Computed values

At the HSE level, the AgS2(001) surface in #205 (6.1 Å film) (remark: doubtful: it includes the strain energy of another functional's geometry) shows an E_surf of 0.2 J/m². At the r²SCAN level, ordered BeGe0.5Si0.5N2 in #31 (temperature: 300, grain: 20) shows a κL along c at 300 K (r2SCAN-BTE) of 79.55 W m⁻¹ K⁻¹. According to r2SCAN+U, CrSnMoO6 in #102 (at 600 K) has a frequency at which the normalised accumulated lattice thermal conductivity for 100 nm crystallites reaches 50% of 107 1/cm and a frequency at which the normalised accumulated lattice thermal conductivity for 100 nm crystallites reaches 90% of 275 1/cm. According to r2SCAN+U, KSrMnO4 in #19 has a formation energy per atom of -2.2 eV/atom. According to r²SCAN, Mg4Pd2GaAl in P-6m2 has a bulk modulus K of 80 GPa. At the r²SCAN level, CsGaHP3O10 in C2 shows a Vzz at the Cs nucleus of 8.43 ×10²¹ V/m², a η of the EFG at Cs of 0.37, an absolute value of the nuclear quadrupole coupling constant of cesium of 0.699 MHz, a maximum cesium nuclear quadrupole resonance (NQR) frequency of 0.148 MHz, a Vzz at the Ga nucleus of 2.55 ×10²¹ V/m² and a η of the EFG at Ga of 0.08. According to r2SCAN+rVV10, a-HfO2-ZrO2-SiO2 (molar ratio 75:17:8) (remark: a learned potential made the glass) has a ρ of 8.324 g/cm^3, a Young's modulus of 142.001 GPa, an average coordination number of the cations of 6.235, an average nearest-neighbor bond length of 2.086 Å and a formation energy E_f of -3.656 eV/atom. At the r²SCAN level, CuPt-ordered GaAs0.5P0.5 in #160 shows a Ga 4s orbital occupancy per atom of 1.0, a gallium 4s band centre (filled states only, valence band top at zero) of -7.19 eV, a Ga 4p orbital occupancy per atom of 1.9, an As 4s orbital occupancy per atom of 1.4, an arsenic 4s band centre (filled states only, valence band top at zero) of -10.98 eV and an As 4p orbital occupancy per atom of 3.6. According to SevenNet-0 (machine-learned potential), YbCo2 in #227 (+2% biaxial strain in the (001) plane) has a lowest optical-branch frequency at the BZ center (negative for an imaginary mode) of -54.16 1/cm. According to HSE06+D3, Cs2In2(Te4O10)(TeO3)2 in #2 has a theoretical minimum direct energy gap of 4.46 eV. At the HSE level, cadmium incorporated on the gallium sublattice (site 1 of 4) in Ga6P2As3Sb in #25 (1 in 12) shows a theoretical widest band gap in the vicinity of the Fermi level of 0.498 eV and a theoretical occupied-unoccupied gap of 0.000 eV. At the r²SCAN level, La5Sn11 in #71 shows a Sn 5p orbital occupancy per atom of 2.5 and a DOS-weighted average of E − EF over occupied Sn 5p states of -2.10 eV. At the r2SCAN+SOC level, Sr3PbBr8 in C222 shows a spin splitting of the valence band of 4 meV, a spin-splitting energy ΔE (CB) of 38 meV and a conduction-band spin-splitting constant α of 0.16 eV Å. At the r²SCAN level, rubidium hexafluorohafnate in #164 shows an electron effective mass mn* (density of states) of 0.82 mₑ, a conduction-band effective DOS at 300 K of 1.9e+19 per cm³, a CB1–CB2 separation of 0.25 eV, a hole mass of 14 mₑ, a valence-band density-of-states effective mass of 30 mₑ and an effective valence band density of states (300 K) of 4.1e+21 per cm³. According to r²SCAN, AgBSe2 in #122 (remark: doubtful) has a hole eff. mass (directional harmonic avg.) of 0.382 mₑ. At the r²SCAN level, Mn5Al in #65 shows a shear modulus of 64 GPa and a Young's modulus of 149 GPa. According to r2SCAN+rVV10, monolayer WSSe (S side down) on Td-WTe2 has an unrelaxed W_sep of 0.272 J/m², a height of the monolayer above the substrate surface of 3.42 Å, a work function Φ of the contact of 4.49 eV and a VL shift on addition of the two-dimensional layer of -0.588 eV. According to r²SCAN, the Nb4FeSi(101) surface in #124 (top layer 2 Nb, then FeSi) has a m_loc of the uppermost Fe sites of 2.55 Bohr magnetons. According to r2SCAN shifted to the HSE06 gap, K2Pd(SCN)4 in P21/c has an index of refraction at 589 nm approximately perpendicular to the bc-plane of 1.78, an index of refraction for b-polarized light (589 nm) of 1.89 and a n(589 nm) at 3° from c of 2.37. At the r²SCAN level, LaAc(AsO4)2 in #119 shows an average atomic basin volume of lanthanum from Bader analysis of 18.3 Å³, an average atomic basin volume of actinium from Bader analysis of 20.6 Å³, an average atomic basin volume of arsenic from Bader analysis of 7.8 Å³ and an average atomic basin volume of oxygen from Bader analysis of 16.5 Å³. According to HSE, the TaRh(001) surface in #51 (4.8 Å film) has an electronic DOS in a window of about ±0.4 eV centered on the Fermi energy of 0.856 states/eV per atom. According to r2SCAN+U, RbNa2UBr6 in #146 has a Rb 4p orbital occupancy per atom of 6.0, a rubidium 4p band centre (filled states only, valence band top at zero) of -11.21 eV, a U 6d orbital occupancy per atom of 1.7, a U 5f orbital occupancy per atom of 3.2, a uranium 5f band centre (filled states only, valence band top at zero) of -0.07 eV and a Br 4p orbital occupancy per atom of 5.5. At the r²SCAN level, Am5Tc2O12 in #12 shows a saturation magnetisation μ_0M_s of 1.27 T and a P(EF) of 100 %. At the r²SCAN level, lithium ditungstate in #2 (at 600 K) shows an a-axis κph within one 100 nm crystallite of 2.4 W m⁻¹ K⁻¹, a κL ∥ b (within one 100 nm grain) of 1.4 W m⁻¹ K⁻¹ and an intragrain lattice thermal conductivity along c for a grain size of 100 nm of 1.8 W m⁻¹ K⁻¹. At the r²SCAN level, a film with its surfaces parallel to the (001) planes of TiGe (about 9 Å thick) shows a theoretical energy gap of 0.0 eV. According to r²SCAN, Li4(OH)3I in #11 has an electron effective mass mn* (density of states) of 0.49 mₑ, a conduction-band effective DOS at 300 K of 8.6e+18 per cm³, a CB1–CB2 separation of 1.25 eV, a hole mass of 7.1 mₑ, a valence-band density-of-states effective mass of 12 mₑ and an effective valence band density of states (300 K) of 1e+21 per cm³. According to GGA-PBEsol, Na2AsH in #107 (remark: doubtful) has a mean clamped-ion dielectric constant of 5.615 and a long-wavelength refractive index n∞ averaged over polarisation directions of 2.369. At the r2SCAN+rVV10 level, C12H9O3PSe in #161 shows an energy spacing of the two uppermost valence bands of 0.00 eV. At the r²SCAN level, Hf2CoSi2 in #127 shows a magnetic moment per atom of 0.0 Bohr magnetons per atom. At the r2SCAN+U+rVV10 level, RbLiMnI4 in #82 shows a Vzz at the Rb nucleus of 0.73 ×10²¹ V/m², a η of the EFG at Rb of 0.00, an absolute value of the nuclear quadrupole coupling constant of rubidium of 2.35 MHz, a maximum rubidium nuclear quadrupole resonance (NQR) frequency of 1.18 MHz, a Vzz at the Li nucleus of 0.024 ×10²¹ V/m² and a η of the EFG at Li of 0.00. According to r²SCAN, CdBe2Se3 in #43 has a refractive index for polarisation parallel to the a-axis of 2.465, a refractive index for polarisation parallel to the b-axis of 2.449 and a refractive index for light polarized along the c axis of 2.412. At the r²SCAN level, calcium tetrafluoroborate in #12 shows a Fröhlich coupling constant α for electrons of 3.85, an e⁻ polaron binding energy of 268 meV, a polaron-renormalized electron effective mass of 1.8 mₑ and an averaged LO-phonon energy ELO of 66 meV.